Simulation summary

DFT (r2SCAN) predicts that Co3VSc2 (space group P63/mmc) has a mean Sc Bader volume of 10.6 Å^3, a mean V Bader volume of 12.4 Å^3 and a mean Co Bader volume of 16.4 Å^3.
DFT (r2SCAN) predicts that YbPtIn2 (space group Cmcm) has a mean Yb Bader volume of 17.3 Å^3, a mean Pt Bader volume of 26.4 Å^3 and a mean In Bader volume of 22.7 Å^3.
DFT (r2SCAN) predicts that BaRh4As2 (space group P42/mnm) has a mean Ba Bader volume of 21.8 Å^3, a mean Rh Bader volume of 16.7 Å^3 and a mean As Bader volume of 16.9 Å^3.
DFT (r2SCAN) predicts that AuAg2Ca3 (space group Cmmm) has a mean Ca Bader volume of 14.7 Å^3, a mean Ag Bader volume of 33.4 Å^3 and a mean Au Bader volume of 36.2 Å^3.
r2SCAN+rVV10 predicts that CePb3Tl2Se6 (space group C2/m) has a mean Tl Bader volume of 29.2 Å^3, a mean Pb Bader volume of 26.8 Å^3, a mean Ce Bader volume of 20.2 Å^3 and a mean Se Bader volume of 32.8 Å^3.
DFT (r2SCAN) gives Ni4ScSb (space group F-43m) a mean Sc Bader volume of 10.0 Å^3, a mean Ni Bader volume of 12.5 Å^3 and a mean Sb Bader volume of 20.2 Å^3.
DFT (r2SCAN) predicts that Zn2Au6Pd (space group C2/m) has a mean Pd Bader volume of 15.7 Å^3, a mean Au Bader volume of 18.5 Å^3 and a mean Zn Bader volume of 12.0 Å^3.
DFT (r2SCAN) gives GaMg3Ba2 (space group R-3m) a mean Ba Bader volume of 31.9 Å^3, a mean Mg Bader volume of 26.3 Å^3 and a mean Ga Bader volume of 43.6 Å^3.
DFT (r2SCAN) predicts that Pt4TiY2Si3 (space group P-4m2) has a mean Y Bader volume of 14.8 Å^3, a mean Ti Bader volume of 10.1 Å^3, a mean Pt Bader volume of 24.2 Å^3 and a mean Si Bader volume of 13.1 Å^3.
DFT (r2SCAN) gives InZn2Ca3 (space group P4/mmm) a mean Ca Bader volume of 15.5 Å^3, a mean Zn Bader volume of 33.6 Å^3 and a mean In Bader volume of 40.4 Å^3.
DFT (r2SCAN) predicts that VNbCAs (space group P-3m1) has a mean Nb Bader volume of 12.3 Å^3, a mean V Bader volume of 8.9 Å^3, a mean C Bader volume of 11.7 Å^3 and a mean As Bader volume of 19.6 Å^3.
DFT (r2SCAN) gives Sr3YMg4 (space group P4/mmm) a mean Sr Bader volume of 25.3 Å^3, a mean Y Bader volume of 26.7 Å^3 and a mean Mg Bader volume of 43.0 Å^3.
r2SCAN+rVV10 gives C16H15N3O6 (space group P1) a mean C Bader volume of 8.6 Å^3, a mean H Bader volume of 4.9 Å^3, a mean O Bader volume of 15.9 Å^3 and a mean N Bader volume of 10.3 Å^3.
DFT (r2SCAN) gives CaPdIn5 (space group P4/mmm) a mean Ca Bader volume of 14.2 Å^3, a mean Pd Bader volume of 21.9 Å^3 and a mean In Bader volume of 26.1 Å^3.
DFT (r2SCAN) gives Al2Ni9Ta (space group P4/mmm) a mean Ta Bader volume of 12.1 Å^3, a mean Ni Bader volume of 12.5 Å^3 and a mean Al Bader volume of 5.2 Å^3.
DFT (r2SCAN) gives CuRhBa2 (space group Amm2) a mean Ba Bader volume of 31.1 Å^3, a mean Rh Bader volume of 32.9 Å^3 and a mean Cu Bader volume of 25.2 Å^3.
DFT (r2SCAN) predicts that Zn2Pd3Sr (space group P6/mmm) has a mean Sr Bader volume of 18.8 Å^3, a mean Pd Bader volume of 21.0 Å^3 and a mean Zn Bader volume of 13.8 Å^3.
DFT (r2SCAN) predicts that Cs2BaSrF6 (space group P21/c) has a mean Cs Bader volume of 37.3 Å^3, a mean Ba Bader volume of 24.9 Å^3, a mean Sr Bader volume of 17.0 Å^3 and a mean F Bader volume of 19.0 Å^3.
DFT (r2SCAN) predicts that PtRhW (space group I4mm) has a mean W Bader volume of 13.0 Å^3, a mean Rh Bader volume of 14.8 Å^3 and a mean Pt Bader volume of 16.8 Å^3.
DFT (r2SCAN) gives NiMgLa2Ca (space group P4/mmm) a mean Ca Bader volume of 23.7 Å^3, a mean La Bader volume of 35.8 Å^3, a mean Mg Bader volume of 20.7 Å^3 and a mean Ni Bader volume of 39.6 Å^3.
DFT (r2SCAN) predicts that La3Pt4Ga2 (space group C2/m) has a mean La Bader volume of 20.9 Å^3, a mean Pt Bader volume of 26.3 Å^3 and a mean Ga Bader volume of 15.7 Å^3.
DFT (r2SCAN) gives PdCoAs6 (space group C2/m) a mean Co Bader volume of 11.7 Å^3, a mean Pd Bader volume of 17.5 Å^3 and a mean As Bader volume of 20.0 Å^3.
DFT (r2SCAN) gives Cu3Mg2Ge (space group P63/mmc) a mean Mg Bader volume of 6.0 Å^3, a mean Cu Bader volume of 17.6 Å^3 and a mean Ge Bader volume of 22.1 Å^3.
DFT (r2SCAN) predicts that BaPd5Sn3 (space group Cmcm) has a mean Ba Bader volume of 28.1 Å^3, a mean Pd Bader volume of 20.8 Å^3 and a mean Sn Bader volume of 21.0 Å^3.